First-principles data

[r²SCAN] LaScRh2Ga2 (space group P-3m1, #164): NN Rh–Ga separation = 2.58 Å, NN Sc–Rh separation = 2.71 Å, NN La–Ga separation = 3.23 Å
[HSE] Ag2HgGeS4 (space group Pc, #7): calculated energy band gap = 1.5 eV
[DD-RSH-CAM] CaCuAs (space group P63/mmc), As vacancy (remark: further charges may be stable): charge-state transition level (+/0) referenced to the VBM = 0.60 eV, charge-state transition level (+/0) under the CBM = 0.02 eV
[r²SCAN] CsGaHP3O10 (space group C2, #5): NN H–O separation = 1.20 Å, NN P–O separation = 1.50 Å, NN Ga–O separation = 1.94 Å, NN Cs–O separation = 3.07 Å
[r2SCAN with spin–orbit coupling] BaAl4O7 (space group Pnma, #62), electrons: S (300 K, doping 1e+18 cm⁻³) = -383 uV/K, S (300 K, doping 1e+19 cm⁻³) = -194 uV/K, S (300 K, doping 1e+20 cm⁻³) = -60 uV/K
[r2SCAN+rVV10 and r2SCAN] LiTlHPO3 (space group C2): frequency of the strongest IR mode = 1071 cm^-1, highest infrared intensity among the vibrational modes = 690 km/mol, IR intensity summed over all modes = 3942 km/mol, max. polar LO freq. = 2353 cm^-1
[r2SCAN+rVV10] TlPbRuCl6 (space group P-31c, #163): average Bader charge of Tl = 0.78 e, average Bader charge of Pb = 1.34 e, average Bader charge of Ru = 1.22 e, average Bader charge of Cl = -0.56 e
[r2SCAN+rVV10] B2 LaAs: real dielectric function ε1(633 nm) = 13, dielectric loss factor ε″ at 633 nm wavelength = 4.1
[r²SCAN] V4As3 (space group C2/m, #12), (001) slab, outermost layer a half-occupied layer of V, subsurface As: E_vac − EF = 4.0 eV
[r2SCAN+rVV10] C18H10CrO5 (space group P-1, #2): formation energy from the elements = -0.2 eV atom⁻¹
[r2SCAN+U] KCo(SO4)2 (space group C2/m, #12): formation energy from the elements = -1.6 eV atom⁻¹
[HSE] Sc3HfN4 (space group Cmmm, #65), -1% uniaxial strain along [001]: calculated energy band gap = 0.0 eV
[GGA-PBEsol] Mn2Co3Al (space group Cmmm, #65), +0.5% uniaxial strain along [001]: net magnetization = 1.3 μB per atom
[GGA-PBEsol] Cs2Na2HfTe4 (space group C222, #21) (remark: without LO-TO splitting): top zone-centre optical mode = 219 cm^-1
[r2SCAN+D3(BJ)] BaB2GeO6 (space group R-3, #148), +0.75% uniaxial strain along [0001]: minimum optical phonon frequency ω_min at the Γ point (imaginary modes negative) = 106.3 cm^-1, relative permittivity εr (electronic contribution, averaged over directions) = 3.097, isotropically averaged refractive index n(λ → ∞) = 1.760, Δn (ne − no) = -0.088
[r2SCAN with HSE06 band edges] CdSO4·H2O (space group P21/c), C on O's site, site 4e at 0.11 0.74 0.61, in the growth that favours it most: formation energy at the VBM for charge state +2 = -0.15 eV, formation energy at the VBM for charge state +1 = 1.79 eV, formation energy at the VBM for charge state 0 = 4.54 eV, formation energy at the VBM for charge state -1 = 8.23 eV, formation energy at the VBM for charge state -2 = 12.72 eV
[r²SCAN] Ag2Au3Zn4 (space group C2/m, #12): interband contribution to ε2 at 0.5 eV = 79, interband contribution to ε2 at 0.75 eV = 44, interband contribution to ε2 at 1 eV = 21, interband contribution to ε2 at 1.25 eV = 9.7, interband contribution to ε2 at 1.5 eV = 5.2, interband contribution to ε2 at 2 eV = 3.5
[r2SCAN+rVV10] Na3Tm2BiTe6 (space group C2/m, #12): electron mass 8° off the [101] direction = 0.66 m₀, effective electron mass in the b direction = 0.96 m₀, electron mass 10° off the [10−1] direction = 0.99 m₀
[LAK] fluorite CdF2: bulk modulus K = 116 GPa; vs measured: bulk modulus = 105.4 GPa (fluorite, 295 K, adiabatic, ultrasonic pulse)
[r2SCAN+U] Ca2BiMnO6 (space group Cmc21): elastic constant C11 = 139 GPa, elastic constant C12 = 29.6 GPa, elastic constant C13 = 54.2 GPa, elastic constant C22 = 90.4 GPa, elastic constant C23 = 51.6 GPa, elastic constant C33 = 192 GPa
[r2SCAN+rVV10 with HSE06 band edges] KCl(100)/BaO2(001) heterojunction: hole barrier from KCl into BaO2 = -1.45 eV, electron barrier from BaO2 into KCl = 1.29 eV
[r2SCAN with spin–orbit coupling] BaSrMg2F8 (space group I-4), electrons: S (600 K, doping 1e+18 cm⁻³) = -503 uV/K, S (600 K, doping 1e+19 cm⁻³) = -307 uV/K, S (600 K, doping 1e+20 cm⁻³) = -130 uV/K
[GGA-PBEsol] HfTiMoCu (space group P4mm, #99), on the lattice of HfTiMoPd: minimum optical phonon frequency ω_min at the Γ point (imaginary modes negative) = 101.7 cm^-1
[sX-LDA] CdZn4Te5 (space group Cm), (010) surface, 4.3 Å film: surface electron affinity (EA) = 3.3 eV
[HSE06 with spin–orbit coupling] junction between In0.4375Al0.5625As0.125P0.875 and Ga0.375Al0.625As, coherently strained to (001)-oriented GaAs: electron barrier from In0.4375Al0.5625As0.125P0.875 into Ga0.375Al0.625As = 0.196 eV, hole barrier from In0.4375Al0.5625As0.125P0.875 into Ga0.375Al0.625As = -0.352 eV, calculated bandgap of In0.4375Al0.5625As0.125P0.875 = 2.110 eV, calculated bandgap of Ga0.375Al0.625As = 1.955 eV
[r2SCAN with spin–orbit coupling] Cu2HgSnSe4 (space group Pmn21, #31) (remark: The undoped crystal's own electrons and holes change the coefficient by 10 μV/K or more up to 10¹⁹ per cm³ at 300 K, up to 10²⁰ at 600 K and up to 10²⁰ at 900 K, and the second set's often at heavier doping and lower temperature too. Those values, of which some even have their sign reversed, hang on the gap, and on giving electrons and holes the same relaxation time. r2SCAN can close a real gap): undoped thermopower at room temperature with ∇T along c = -88 uV/K, undoped thermopower at 600 K with ∇T along c = -76 uV/K, undoped thermopower at 900 K with ∇T along c = -60 uV/K
[r²SCAN] Sr2Ag2Ge (space group C2/m, #12): interband contribution to ε2 at 3 eV = 6.2, interband contribution to ε2 at 5 eV = 4.0
[HSE] Si0.63Y0.19Mg0.18O0.94N0.53 glass (remark: a learned potential made the glass): calculated bandgap with tail states = 4.463 eV
[r2SCAN+U+rVV10] Ni2(SeO3)(SeO4) (space group Cm): AFM ordering temperature (TN) = 3.9 K, T_MFA = 22 K, Curie–Weiss temperature = -29 K, total magnon bandwidth W_mag = 5.6 meV, spin-wave velocity vsw (maximum) = 2.4 km/s
[r2SCAN+U and HSE06] NiGaCrO4 (space group P4122, #91) (remark: signs depend on the cell's orientation): piezoelectric charge coefficient d14 = 0.1 pC/N
[r²SCAN] In2SiO5 (space group Pnnm): band gap pressure coefficient = 30.0 meV/GPa, calculated ∂Eg/∂(ln V) = -3.27 eV, calculated aV (lowest direct gap) = -3.93 eV, K = 109 GPa
[HSE] Sr5Sn2, (001) film, about 8 Å thick, with Al for the outermost Sn (remark: doubtful: this k-mesh is coarse for a metal): E_vac − EF = 2.9 eV